* FeN (space group F$\bar{4}$3m, No. 216), 300 K: r2SCAN meta-GGA (remark: These force constants put the top of the spectrum at 581 cm⁻¹, where frozen waves give 616, so the fit is doubtful) cubic-to-harmonic force ratio in percent at classical thermal displacements 19, % of heat-carrying phonon scattering from 4ph processes 20, tunnelling contribution as a percentage of thermal conductivity 0.00
* TiNiSi-type MnCoGe, 300 K: r2SCAN meta-GGA cubic-to-harmonic force ratio in percent at classical thermal displacements 18, % of heat-carrying phonon scattering from 4ph processes 6, tunnelling contribution as a percentage of thermal conductivity 4
* AgMn2InS4 (space group I-42m), at 300 K: r2SCAN meta-GGA cubic-to-harmonic force ratio in percent at classical thermal displacements 24, % of heat-carrying phonon scattering from 4ph processes 31, tunnelling contribution as a percentage of thermal conductivity 5
* YbBO$_{3}$ (space group R$\bar{3}$c, No. 167), 600 K: r2SCAN meta-GGA cubic-to-harmonic force ratio in percent at classical thermal displacements 20, % of heat-carrying phonon scattering from 4ph processes 11, tunnelling contribution as a percentage of thermal conductivity 13
* SnB2O3F2 (space group P31m), at 600 K: r2SCAN+rVV10 cubic-to-harmonic force ratio in percent at classical thermal displacements 17, % of heat-carrying phonon scattering from 4ph processes 11, tunnelling contribution as a percentage of thermal conductivity 8
* Ba$_{5}$Se$_{4}$S (space group Immm, No. 71), 300 K: r2SCAN+rVV10 cubic-to-harmonic force ratio in percent at classical thermal displacements 20, % of heat-carrying phonon scattering from 4ph processes 11, tunnelling contribution as a percentage of thermal conductivity 4
* MnSeO4 (space group Pnma), at 300 K: r2SCAN+U cubic-to-harmonic force ratio in percent at classical thermal displacements 16, % of heat-carrying phonon scattering from 4ph processes 14, tunnelling contribution as a percentage of thermal conductivity 24
* La$_{2}$Ni$_{2}$O$_{5}$ (space group P4$_{2}$/m, No. 84), 600 K: r2SCAN+U cubic-to-harmonic force ratio in percent at classical thermal displacements 21, % of heat-carrying phonon scattering from 4ph processes 7, tunnelling contribution as a percentage of thermal conductivity 9
* RbGaCr$_{2}$O$_{8}$ (space group C2/m, No. 12), 300 K: r2SCAN meta-GGA cubic-to-harmonic force ratio in percent at classical thermal displacements 14
* BaMgSbF (space group P4/nmm, No. 129), 600 K: r2SCAN+rVV10 cubic-to-harmonic force ratio in percent at classical thermal displacements 28, % of heat-carrying phonon scattering from 4ph processes 13, tunnelling contribution as a percentage of thermal conductivity 6
* Pb2CdI6 (space group P-31m), at 300 K: r2SCAN+rVV10 cubic-to-harmonic force ratio in percent at classical thermal displacements 26, % of heat-carrying phonon scattering from 4ph processes 16, tunnelling contribution as a percentage of thermal conductivity 15
* calcite-type CoCO$_{3}$, 600 K: r2SCAN+U cubic-to-harmonic force ratio in percent at classical thermal displacements 17, % of heat-carrying phonon scattering from 4ph processes 14, tunnelling contribution as a percentage of thermal conductivity 9
* 2H-SiC (space group P6$_{3}$mc, No. 186), 300 K: r2SCAN meta-GGA cubic-to-harmonic force ratio in percent at classical thermal displacements 11, % of heat-carrying phonon scattering from 4ph processes 1, tunnelling contribution as a percentage of thermal conductivity 0.00
* AgMgGaSe3 (space group Cm), at 300 K: r2SCAN+rVV10 cubic-to-harmonic force ratio in percent at classical thermal displacements 22, % of heat-carrying phonon scattering from 4ph processes 31, tunnelling contribution as a percentage of thermal conductivity 6
* AgScSi2O6 (space group C2/c), at 600 K: r2SCAN meta-GGA cubic-to-harmonic force ratio in percent at classical thermal displacements 20, % of heat-carrying phonon scattering from 4ph processes 26, tunnelling contribution as a percentage of thermal conductivity 38
* FeZrTe (space group F$\bar{4}$3m, No. 216), 600 K: r2SCAN meta-GGA cubic-to-harmonic force ratio in percent at classical thermal displacements 16, % of heat-carrying phonon scattering from 4ph processes 8, tunnelling contribution as a percentage of thermal conductivity 2
* LiPdAlF$_{6}$ (space group P$\bar{3}$1c, No. 163), 300 K: r2SCAN meta-GGA cubic-to-harmonic force ratio in percent at classical thermal displacements 18, % of heat-carrying phonon scattering from 4ph processes 6, tunnelling contribution as a percentage of thermal conductivity 7
* O1-NiO$_{2}$, 300 K: r2SCAN+U+rVV10 cubic-to-harmonic force ratio in percent at classical thermal displacements 11, % of heat-carrying phonon scattering from 4ph processes 3, tunnelling contribution as a percentage of thermal conductivity 0.00
* BaGe$_{6}$N$_{8}$ (space group Imm2, No. 44), 600 K: r2SCAN meta-GGA cubic-to-harmonic force ratio in percent at classical thermal displacements 19, % of heat-carrying phonon scattering from 4ph processes 14, tunnelling contribution as a percentage of thermal conductivity 9